Simulation summary

crystal	space group	method	calculated lowest dipole-allowed excitonic transition energy (using the G_0W_0 gap) [eV]
Ba2MgGe2O7	P-421m	the Bethe-Salpeter equation (on r2SCAN's bands, from G0W0's gap)	5.99
triclinic K₁₁In(PO₄)₄	P1	the Bethe-Salpeter equation (on r2SCAN's bands, from G0W0's gap)	5.12